First-principles data

## SrCaLa4In2N2 [I4/mmm], +3.6% uniaxial strain along [110]
r2SCAN results
lowest optical phonon frequency at Γ (imaginary shown as negative): -125.3 cm^-1

## Lu₂CoNi₃ intermetallic [R3̄m, No. 166]
PBEsol results
lowest optical phonon frequency at Γ (imaginary shown as negative): 122.7 cm^-1

## barium silver silicide BaAgSi [P6₃/mmc, No. 194]
HSE06 results
lowest optical phonon frequency at Γ (imaginary shown as negative): 60.32 cm^-1

## Cd3Zn2STe4 [Cm], -3.6% biaxial strain in the (010) plane
PET-MAD-S 1.6 (machine-learned potential) results
lowest optical phonon frequency at Γ (imaginary shown as negative): 29.61 cm^-1

## Co2C [Pnnm], -2.25% biaxial strain in the (001) plane
r2SCAN results
lowest optical phonon frequency at Γ (imaginary shown as negative): 161.3 cm^-1

## MgLaPt2Zn2 [P-3m1]
HSE06 results
lowest optical phonon frequency at Γ (imaginary shown as negative): 60.14 cm^-1

## rubidium zinc phosphide RbZnP [P4/nmm, No. 129]
PET-OMat-S (machine-learned potential) results
lowest optical phonon frequency at Γ (imaginary shown as negative): 73.24 cm^-1
κ_l,avg (300 K): 2.298 W m⁻¹ K⁻¹
phonon thermal conductivity perpendicular to the c-axis at 300 K: 2.979 W m⁻¹ K⁻¹
κ_L along the c axis at 300 K: 0.935 W m⁻¹ K⁻¹
directionally averaged lattice thermal conductivity at 300 K without isotope scattering: 2.316 W m⁻¹ K⁻¹

## Sn₃Ge₄C [P3m1, No. 156], pressure: 6 GPa
GFN1-xTB (tight binding) results
lowest optical phonon frequency at Γ (imaginary shown as negative): -39.71 cm^-1

## MgZrRu₄ intermetallic [F4̄3m, No. 216]
LDA results
lowest optical phonon frequency at Γ (imaginary shown as negative): 74.85 cm^-1

## Rb2KTcO4 [I-4], at 2.5 GPa
PBEsol results
lowest optical phonon frequency at Γ (imaginary shown as negative): 66.44 cm^-1

## zirconium gold germanide ZrAuGe₂ [P4/nmm, No. 129]
HSE06 results
lowest optical phonon frequency at Γ (imaginary shown as negative): 15.13 cm^-1

## CaZnAsI [R-3m]
PET-OMat-S+D3(BJ) (machine-learned potential) results
lowest optical phonon frequency at Γ (imaginary shown as negative): 30.47 cm^-1